Computed values

## InGa2Al2 (space group P4/mbm)
DFT (r2SCAN) results
reflectance (λ = 450 nm): 92 %
reflectance (λ = 550 nm): 92 %
reflectance (λ = 633 nm): 92 %
reflectance (λ = 650 nm): 92 %

## CeBeH₅ (space group No. 44)
DFT (r2SCAN) results
reflectance (λ = 450 nm): 24 %
reflectance (λ = 550 nm): 22 %
reflectance (λ = 633 nm): 22 %
reflectance (λ = 650 nm): 22 %